Task: estimate the MACE-MPA-0 (machine-learned potential) result for Cu replacing Ir (next to 12 Ir) in Ir3Rh in P4/mmm (substitution level 1/24).
Answer: substitutional energy 0.56 eV

Q: What does PET-OMat-S (machine-learned potential) give for Mn replacing Ir (site 1 of 2) in RuIr2Co in I-4m2 (substitution level 1/16)?
A: The substitutional energy is -0.09 eV.

Task: estimate the rVV10 result for Ir replacing Cu in CuC2N3 (copper(I) dicyanamide) in Cmcm (substitution level 1/6).
Answer: substitutional energy 2.79 eV

Q: What does LDA give for Ta replacing Hf (14-fold site) in Hf6CoP2 in P31m (substitution level 1/18) (remark: doubtful: it includes the strain energy of another functional's geometry)?
A: The substitutional energy is 0.17 eV.